Computed values

BaBi4La3 (space group Pm-3m, no. 221) by PBEsol with the coupling to phonons, with spin-orbit coupling → electronic specific heat coefficient γ including spin-orbit coupling 11.71 mJ/(mol K²)